Simulation summary

* Sr8Mg2In [Imm2]: DFT (r2SCAN) mean Bader charge (Sr) 1.03 e, mean Bader charge (Mg) -2.67 e, mean Bader charge (In) -2.91 e
* alpha-Al2O3 [R-3c], holes: PBEsol on HSE06 bands + spin-orbit coupling drift mobility at 300 K 10 cm²/(V s), weighted mobility at 300 K 98 cm²/(V s), diffusion coefficient at 300 K 0.26 cm²/s, momentum relaxation time at 300 K 20 fs, acoustic branches share of resistance to nearest 5 percent 15, conductivity mass at 300 K 3.5 m_e
* BiIrF₈ [No. 11]: r²SCAN+rVV10 mean Bader charge (Bi) 2.30 e, mean Bader charge (Ir) 2.52 e, mean Bader charge (F) -0.60 e
* non-crystalline SiPOx (Si:P = 80:20): r²SCAN+rVV10 (remark: a learned potential made the glass; this method failed its lab check; its conductivities tend to be low) Allen-Feldman thermal conductivity at 300 K 0.863 W/(m K), thermal diffusivity at 300 K 0.513 mm²/s
* lead sulphide [No. 139]: r²SCAN+rVV10 (remark: elastically unstable) density 6.98 g/cm³; vs experiment: PbS (Fm-3m): density 7.5 g/cm³ (300 K)
* GaF3 [R-3c]: r²SCANh calculated least direct gap 7.50 eV; vs experiment: band gap 9.8 eV
* rock-salt TaC [Fm-3m]: DFT (r2SCAN) strongest Raman line efficiency 0 ×10⁻⁹ per cm per sr, total Raman efficiency 0 ×10⁻⁹ per cm per sr
* ordered WS₀.₇₅Se₁.₂₅ [No. 156], +1.2% isotropic strain within the (0001) plane: r²SCAN+D3(BJ) calculated smallest direct gap 0.612 eV
* HfTaNb₃ [No. 63]: DFT (r2SCAN) states at the Fermi level per eV per atom of its element (Hf 5d) 1.22, states at the Fermi level per eV per atom of its element (Ta 5d) 1.08, states at the Fermi level per eV per atom of its element (Nb 4d) 1.28
* Mg₆Pt₅Cu [No. 10]: DFT (r2SCAN) elastic constant (C44) 65.9 GPa, elastic constant (C55) 34.8 GPa, elastic constant (C66) 71.7 GPa, elastic constant (C15) -20.7 GPa, elastic constant (C25) 18.3 GPa, elastic constant (C35) -4.7 GPa
* CaDy₂Te₄ [No. 10]: DFT (r2SCAN) bulk modulus 35 GPa
* ordered ZnS₀.₄Te₀.₆ [No. 119]: DFT (PBEsol) (remark: without LO-TO splitting) highest zone-center phonon 282 cm⁻¹
* Sc₂MgAu₃ [No. 123]: DFT (r2SCAN) reflectance (450 nm) 40 %, reflectance (550 nm) 54 %, reflectance (633 nm) 63 %, reflectance (650 nm) 64 %
* Li₃GaGe₂ [No. 63]: DFT (r2SCAN) lowest plasma frequency of any direction 3.22 eV, highest plasma frequency of any direction 8.88 eV, plasma frequency along a 8.88 eV, plasma frequency along b 3.22 eV, plasma frequency along c 3.48 eV, root-mean-square Fermi velocity 9.85 10⁵ m/s
* Bi₂Si₃O₉ [No. 176], neutral vacant Si site, Si-rich: DFT (r2SCAN) change of net moment 0.0 μB
* BaHf(BO₃)₂ [No. 148]: DFT (r2SCAN) hole mass (in the ab plane) 2.5 m_e, hole mass (along c) 12 m_e
* erbium(III) chloride [No. 12], hole transport: hybrid DFT (HSE06) highest power factor over relaxation time (300 K) 8.3 ×10¹⁰ W/(m K² s), highest power factor over relaxation time (600 K) 16 ×10¹⁰ W/(m K² s), highest power factor over relaxation time (900 K) 22 ×10¹⁰ W/(m K² s)
* InAlAsSb [Cm], neutral Sb vacancy (site 4 of 4), 32-atom cell, from the pure elements: rSCAN (remark: doubtful: it includes the strain energy of another functional's geometry) formation energy 2.47 eV
* Sc2InAl3N6 [P-3m1]: B1WC calculated widest gap near the Fermi level 2.320 eV, calculated gap between filled and empty levels 2.320 eV
* TiV7 [R-3m]: DFT (r2SCAN) mean Bader basin volume (Ti) 11.9 Å³, mean Bader basin volume (V) 14.4 Å³
* In₂NpI₄Br₂ [No. 12]: hybrid DFT (HSE06) calculated band gap 1.82 eV
* cobalt monoxide [No. 166], temperature: 600 K: r²SCAN+U cubic forces at classical thermal displacements percent of harmonic 26, four phonon percent of heat carrying phonons scattering 16, tunnelling percent of conductivity 4
* non-crystalline aluminum-magnesium-oxygen (28.6 at.% Al, 14.3 at.% Mg and 57.1 at.% O), C at the O position, average over sites: hybrid DFT (HSE06) (remark: this method missed its lab check; a learned potential made the glass) vertical level above valence band (charge +2 to +1) 4.65 eV, vertical level below conduction band (charge +2 to +1) 0.53 eV, vertical level above valence band (charge +1 to +2) 0.63 eV, vertical level below conduction band (charge +1 to +2) 4.54 eV, vertical level above valence band (charge +1 to 0) 4.99 eV, vertical level below conduction band (charge +1 to 0) 0.18 eV
* Pd₆Au₅Zn [No. 65]: DFT (r2SCAN) plasma frequency 5.49 eV, rms Fermi velocity 7.77 ×10⁵ m/s, resistivity times mean free path 14.4 ×10⁻¹⁶ Ω m², lowest plasma frequency 5.45 eV, highest plasma frequency 5.54 eV, resistivity times mean free path along best axis 14.1 ×10⁻¹⁶ Ω m²